Simulation summary

revTPSS gives IrRhAl2 (P4/mmm) a cell volume V of 53.08 Å³ and a number of atoms in the cell of 4.
PBEsol gives C14 Laves phase YbCd2 a volume of the unit cell (Z = 4) of 280.5 Å³.
r2SCAN+rVV10 gives Bi6Zn2Te4Se2S5 (P3m1) a cell volume (19 atoms) of 534.7 Å³.
r2SCAN predicts that Al2SeO6 (P42/mnm) has a unit cell volume of 159.8 Å³ and a number of atoms in the cell of 18.